First-principles data

According to r²SCAN+rVV10, C4H12CuN2O6 [#15] has an avg. Bader vol. (N) of 14.4 Å³, an avg. Bader vol. (H) of 3.7 Å³, an avg. Bader vol. (Cu) of 10.0 Å³, an avg. Bader vol. (C) of 6.0 Å³ and an avg. Bader vol. (O) of 14.8 Å³.

According to r²SCAN+rVV10, Cs3NaU3Se8 [R-3m] has an avg. Bader vol. (Cs) of 38.9 Å³, an avg. Bader vol. (Na) of 9.6 Å³, an avg. Bader vol. (U) of 21.1 Å³ and an avg. Bader vol. (Se) of 38.7 Å³.